According to r2SCAN+rVV10, Cs4InBr5 [I4] has an energy above hull (E_hull) of 56 meV/atom, a cohesive energy of 3.06 eV per atom and a theoretical density of 3.94 g/cc.

According to r2SCAN+U and HSE06, Sm2MnTiO6 [P2_1/c, #14] has a wavenumber of the highest-lying longitudinal polar phonon of 681 cm-1.

According to HSE06, holes trapped by the film itself in a-InO (atomic ratio In:O = 40:60) (remark: this method missed its lab check; a learned potential made the glass; often inside a band) has a σ of the vertical level E − E_V over sites, q = +1 → 0 of 0.26 eV.

According to r2SCAN, TiIrIn [C2/m, #12] has a reflectivity for light of wavelength 450 nm of 48 %, a reflectivity for light of wavelength 550 nm of 50 %, a reflectivity for light of wavelength 633 nm of 52 % and a reflectivity for light of wavelength 650 nm of 52 %.

According to r2SCAN+U, NbVF6 [Fm-3m, #225] has a niobium electric field gradient (V_zz) of 12.8 ×10²¹ V/m², a η_Q(Nb) of 0.00, a Nb quadrupolar coupling magnitude of 99.0 MHz, a max. NQR freq. (Nb) of 16.5 MHz, a vanadium electric field gradient (V_zz) of 2.36 ×10²¹ V/m² and a η_Q(V) of 0.00.

At the r2SCAN+rVV10 level, a (101) slab of HgBeTe2 [I-42d, #122] (top layer a half-occupied layer of Hg, then Te) shows a surface energy averaged over both terminations of 0.55 J m-2, an energy of occupied surface states above the valence band maximum of 0.39 eV and a mean surface stress (f_xx + f_yy)/2 (tension positive) of 0.0 N/m.

According to LDA, half-Heusler HfIrBi has an atomic volume of 21.1 Å^3/atom.

According to r2SCAN+rVV10, a (001) slab of ordered Mg0.25Zn0.75Te [I-42m, #121] (top layer a half-occupied layer of Zn, then 2 Te, from the bulk band edges) has an E_vac − E_CBM of 3.42 eV.

According to PET-OMat-S (machine-learned potential), a (100) slab of CaMg2Cu4 [I4/mmm, #139] (thickness t = 6.6 Å) has an E_surf of 1.12 J m-2.

According to r2SCAN, RhGa2Al6 [P-62m] has an Al 3p orbital occupancy per atom of 1.9 and an E_F-referenced center of mass of the occupied Al 3p partial DOS of -4.35 eV.

At the HSE06 level, cubic Rb2Hg(CN)4 shows a computed minimum direct band gap of 7.49 eV, a computed electronic band gap E_g with SOC included of 7.41 eV and a computed lowest direct bandgap including spin-orbit interaction of 7.46 eV.

According to r2SCAN, In2Ga4O9 [C2/m] has a bulk modulus of 162 GPa.